{"compound": "LaSnSbO6", "space_group": "P312", "method": "mTASK", "calculated band gap E_g [eV]": 5.3}
{"compound": "V5Pt", "space_group": "P-1, no. 2", "method": "HSE12", "calculated band gap E_g [eV]": 0.0}
{"compound": "S", "space_group": "C2221", "system": "-0.75% biaxial strain in the (001) plane", "method": "rMGGAC", "calculated band gap E_g [eV]": 2.4, "experiment": "unstrained S (Fddd): band gap 2.65 eV (298 K)"}
{"compound": "Ag2HgGeS3Te", "space_group": "Cm", "system": "-1.5% biaxial strain in the (001) plane", "method": "r²SCAN0", "calculated band gap E_g [eV]": 1.8}